Calculated properties

Task: estimate the LDA result for alpha-SnO in P4/nmm.
Answer: cell volume V (Z = 2) 65.87 Å³

Q: What does optB88-vdW give for ordered TaSi₀.₅Ge₁.₅ in P3m1?
A: The cell volume V is 142.8 Å³ and the number of atoms in the cell is 6.

Task: estimate the PET-OMAD-S (machine-learned potential) result for Mo3Ag in Pm-3n.
Answer: cell volume V 123.4 Å³ and number of atoms in the cell 8

Task: estimate the MACE-MPA-0+D3(BJ) (machine-learned potential) result for ordered ZnS₀.₅Se₀.₅ in I2₁2₁2₁.
Answer: cell volume V (32 atoms) 675.1 Å³

Q: What does r2SCAN give for IrPd₅Si₃ in I4̄m2?
A: The cell volume V is 272.5 Å³, the number of atoms in the cell is 18 and the volume per atom is 15.14 Å³.

Q: What does MACE-MPA-0 (machine-learned potential) give for CaTiO₂S in P3m1?
A: The cell volume V is 70.84 Å³, the number of formula units Z is 1 and the volume per atom is 14.17 Å³.

Task: estimate the MACE-MPA-0 (machine-learned potential) result for Fe5Co2Pd3 in P4/mmm.
Answer: cell volume V (Z = 1) 131.2 Å³

Task: estimate the SevenNet-l3i5 (machine-learned potential) result for PbSbAsO₆ in P3̄1c.
Answer: cell volume V (18 atoms) 256.7 Å³

Task: estimate the GFN1-xTB (tight binding) result for GaAl₂As₃ in Imm2.
Answer: cell volume V (12 atoms) 269.2 Å³ and volume per atom 22.43 Å³

Task: estimate the r2SCAN result for RuGaH6 in R-3.
Answer: cell volume V (hexagonal axes, Z = 3) 191.2 Å³

Task: estimate the HSE06 result for Nb₃W₃Mo₃Mn₂Fe in Imm2 (remark: doubtful).
Answer: cell volume V 377.2 Å³ and number of formula units Z 2

Q: What does r2SCAN give for Sr₂PtGa in P2₁/m?
A: The cell volume V (8 atoms) is 231.9 Å³ and the volume per atom is 28.99 Å³.

Task: estimate the r2SCAN+rVV10 result for Cs₈At₃Br₄ in C2/m.
Answer: cell volume V (30 atoms) 1712 Å³ and volume per atom 57.08 Å³

Q: What does r2SCAN give for Pb2TiGeO6 in P4mm?
A: The cell volume V (10 atoms) is 130.8 Å³.

Task: estimate the PET-OMat-S (machine-learned potential) result for BaLaTi₂N₅ in P4/mmm.
Answer: cell volume V 130.2 Å³, number of formula units Z 1 and volume per atom 14.47 Å³

Q: What does PET-OMat-S (machine-learned potential) give for K2CdGeSe4 in I-42m?
A: The cell volume V (Z = 2) is 466.1 Å³.

Task: estimate the r2SCAN result for Zr2Ge in I4/mcm.
Answer: cell volume V 240.4 Å³ and number of formula units Z 4

Q: What does MACE-MPA-0 (machine-learned potential) give for Ca₂MnN₂ in C2/m (remark: not the ground state)?
A: The cell volume V (Z = 4) is 306.6 Å³.

Task: estimate the r2SCAN result for Ca₆EuO(PO₄)₄ in R3̄m.
Answer: cell volume V (hexagonal axes) 1074 Å³ and number of atoms in the cell 84

Task: estimate the r2SCAN result for Ba₂SmNbO₆ in Fm3̄m.
Answer: cell volume V 628.4 Å³ and number of formula units Z 4

Task: estimate the CHGNet 0.3.0 (machine-learned potential) result for Mn₂AlB₂ MAB phase.
Answer: cell volume V (10 atoms) 92.64 Å³

Task: estimate the r2SCAN result for BaMg₂Au₄ in I4/mmm.
Answer: cell volume V (Z = 2) 302.5 Å³

Task: estimate the PBE result for ferroelectric LiNbO₃ in R3c.
Answer: cell volume V (hexagonal axes, Z = 6) 326.1 Å³

Q: What does r2SCAN give for K₂PaSbO₆ in Fm3̄m?
A: The cell volume V is 576.8 Å³, the number of atoms in the cell is 40 and the volume per atom is 14.42 Å³.

Q: What does PET-OMat-S (machine-learned potential) give for BaCoSO in Cmcm?
A: The cell volume V (Z = 4) is 323.6 Å³ and the volume per atom is 20.22 Å³.

Task: estimate the r2SCAN result for SrAl₂S₄ in I422.
Answer: cell volume V (Z = 2) 331.1 Å³

Task: estimate the PBEsol result for In3BNP3 in Cm.
Answer: cell volume V (16 atoms) 306.5 Å³

Task: estimate the r2SCAN result for W₅Ge₃ in I4/mcm.
Answer: cell volume V 483.5 Å³ and number of formula units Z 4

Task: estimate the r2SCAN result for TlSrPbTaO₆ in R3.
Answer: cell volume V (hexagonal axes) 429.3 Å³, number of formula units Z 3 and volume per atom 14.31 Å³

Q: What does r2SCAN give for cubic perovskite CsCaBr3 in Pm-3m?
A: The cell volume V (5 atoms) is 186.6 Å³ and the volume per atom is 37.31 Å³.

Task: estimate the HISS result for PdAu in R3̄m.
Answer: cell volume V (hexagonal axes) 97.25 Å³ and number of atoms in the cell 6

Task: estimate the r2SCAN result for Mg3TcN4 in P2/c.
Answer: cell volume V 161.0 Å³ and number of atoms in the cell 16